{"formula": "MnAuIn", "sg": "I4mm", "xc": "PET-OMat-S (machine-learned potential)", "unit cell volume [Å³]": 110.7, "number of formula units Z": 2}
{"formula": "Cs2ThI6", "sg": "P-3m1", "xc": "DFT (PBEsol)", "volume of the unit cell [Å³]": 414.4, "number of atoms in the cell": 9, "volume per atom [Å³]": 46.05}
{"formula": "CaGe", "sg": "Cmcm", "xc": "DFT (r2SCAN)", "conventional cell volume [Å³]": 197.0, "number of formula units Z": 4}
{"formula": "Nb4Au", "sg": "Fmmm", "xc": "DFT (r2SCAN)", "unit cell volume [Å³]": 355.6, "number of formula units Z": 4}
{"formula": "La2In2O2Se3S", "sg": "Pmc2_1", "xc": "DFT (r2SCAN)", "unit-cell volume (Z = 2) [Å³]": 430.8}
{"formula": "BOF", "sg": "Cc", "xc": "r2SCAN+rVV10", "cell volume (Z = 4) [Å³]": 132.2, "volume per atom [Å³]": 11.02}
{"formula": "SnGeS2", "sg": "Pmn2_1", "xc": "rev-vdW-DF2", "unit-cell volume (8 atoms) [Å³]": 181.3}
{"formula": "Pb6Se3S2", "sg": "C2/m", "xc": "DFT (PBEsol)", "cell volume V [Å³]": 622.3, "number of atoms in the cell": 22}